Simulation summary

Compound & Space group & System & Functional & Highest power factor over relaxation time (300 K) [×10¹⁰ W/(m K² s)] & Highest power factor over relaxation time (600 K) [×10¹⁰ W/(m K² s)] & Highest power factor over relaxation time (900 K) [×10¹⁰ W/(m K² s)] \\
\hline
monoclinic BaZnAs2O7 & P21/c & negative charge carriers (e⁻) & HSE06 + spin-orbit coupling & 2.7 & 7.7 & 14 \\